## Hf(Se2O5)(SeO4) (Cc, #9)
DFT-r2SCAN results
conduction-band effective mass: 5.10 m_0

## CaZr2SO8 (Cmmm, #65)
DFT-r2SCAN results
conduction-band effective mass: 0.90 m_0

## KSrSb (P63/mmc)
DFT-PBEsol results
remark: doubtful
conduction-band effective mass: 0.30 m_0

## ordered BiSbS1.5Te1.5 (Pm, #6)
r2SCAN+D3(BJ) results
conduction-band effective mass: 0.19 m_0

## wurtzite gallium phosphide (P63mc, #186), at 6 GPa
SCAN+rVV10 results
remark: doubtful
conduction-band effective mass: 0.31 m_0
expt.: GaP (zincblende, F-43m) at ambient pressure: electron mass = 0.34 m_e

## ZnPtF6 (P-31c, #163)
DFT-r2SCAN results
conduction-band effective mass: 1.90 m_0

## Cs2Pb3Br8 (C2/m, #12)
r2SCAN+rVV10 results
conduction-band effective mass: 0.61 m_0

## C6H6In2F2O4 (P-1, #2), at 2 GPa
rVV10 results
conduction-band effective mass: 0.93 m_0

## In2V2O7 (Fd-3m)
r2SCAN+U results
conduction-band effective mass: 0.68 m_0

## Na2Cr2O7·2H2O (P21, #4)
DFT-r2SCAN results
conduction-band effective mass: 43.00 m_0

## C8H2Cl2N2O2 (Pnma, #62)
r2SCAN+rVV10 results
conduction-band effective mass: 2.50 m_0

## Mn6O5F7 (P1, #1)
r2SCAN+U results
conduction-band effective mass: 5.60 m_0